Calculated properties

formula  symmetry  case  method  result
In2Mg6N (1 1 1) surface  Fm-3m, #225  10.2-Å-thick slab  HSE06 hybrid DFT  D(E) averaged from about 0.2 eV below to about 0.2 eV above E_F 0.376 states/eV per atom
Bi  Cmmm, #65  -  r2SCAN+rVV10  number of electrons in occupied 6s states per Bi atom 1.9; normalized first moment of the occupied Bi 6s projected density of states about E_F -10.82 eV; number of electrons in occupied 6p states per Bi atom 3.1; normalized first moment of the occupied Bi 6p projected density of states about E_F -2.61 eV
SnZr2Sb2  P4/mbm, #127  recoil-free γ-ray resonance absorption by tin-119  r2SCAN meta-GGA  Sn isomer shift relative to CaSnO3 or SnO2 2.36 mm/s; Mössbauer quadrupole splitting of tin -4.17 mm/s; EFG V_zz (Sn) 50.3 ×10²¹ V/m²; EFG asymmetry (Sn) 0.00
C8H5ClN2O2  P2_1/c, #14  -  r2SCAN+rVV10  EFG V_zz (Cl) 35.2 ×10²¹ V/m²; EFG asymmetry (Cl) 0.13; Cl quadrupolar coupling magnitude 69.5 MHz; Cl NQR frequency ν_NQR (highest line) 34.8 MHz
Cd6Si6O19H2  P-1, #2  -  r2SCAN meta-GGA  EFG V_zz (H) 4.27 ×10²¹ V/m²; EFG asymmetry (H) 0.01; H quadrupolar coupling magnitude 0.295 MHz; H NQR frequency ν_NQR (highest line) 0.222 MHz
Ti2V4Ga3N3  C2/c  -  r2SCAN meta-GGA  shear modulus of elasticity 113 GPa; Young's modulus 272 GPa; Poisson's ratio (μ) 0.20; volumetric mass density 6.29 g/cc; incompressibility K 151 GPa; Ranganathan–Ostoja-Starzewski anisotropy index 0.17
W2Sr2N5  C2/m, #12  -  r2SCAN meta-GGA  formation energy -0.92 eV/atom
Ta2FeSrN4  Cmcm, #63  -  r2SCAN meta-GGA  calculated E_g 0.00 eV